DFT results

r2SCAN gives ZnCu2Ir [P4/mmm] a unit cell volume of 50.40 Å³ and a number of atoms in the cell of 4. HSE06+D3 predicts that Hf3ZrS8 [P2/m] has a unit cell volume (12 atoms) of 280.0 Å³ and a volume per atom of 23.34 Å³. r2SCAN predicts that ScKO2 [R-3m] has a unit cell volume (hexagonal axes, 12 atoms) of 163.6 Å³. r2SCAN+SOC predicts that Au2ZrSr [P4/mmm] has a unit cell volume of 93.50 Å³, a number of formula units Z of 1 and a volume per atom of 23.38 Å³. PBEsol gives ordered BaSe0.25S0.5Te0.25 [Pmmm] a unit cell volume of 282.0 Å³ and a number of atoms in the cell of 8. r2SCAN+rVV10 gives 2H-tantalum ditelluride [P6_3/mmc] a unit cell volume (6 atoms) of 165.6 Å³. r2SCAN predicts that L12 Co3Ti (remark: doubtful) has a unit cell volume of 46.12 Å³ and a number of atoms in the cell of 4. r2SCAN gives B3 beryllium telluride a unit cell volume (8 atoms) of 181.6 Å³ and a volume per atom of 22.70 Å³. PBE+U predicts that AlFeMg4O7 [P6_3/mmc] has a unit cell volume of 294.1 Å³ and a number of formula units Z of 2. r2SCAN predicts that PtNiCrV [Pmmm] has a unit cell volume of 52.16 Å³, a number of formula units Z of 1 and a volume per atom of 13.04 Å³. r2SCAN gives Cu4YAs2 [P4_2/mnm] a unit cell volume of 214.2 Å³ and a number of atoms in the cell of 14. r2SCAN gives MgFeGe2 [Cmcm] a unit cell volume (Z = 4) of 249.4 Å³.